Calculated properties

According to r²SCAN, orthorhombic Al9 Cu2 Y3 (Immm) has an elastic shear modulus of 64.8 GPa, a Young modulus of 157 GPa, a Poisson's ratio (μ) of 0.21, a density of 4.13 g/cc, a hydrostatic bulk modulus of 89.1 GPa and an elastic anisotropy (universal index) of 0.09.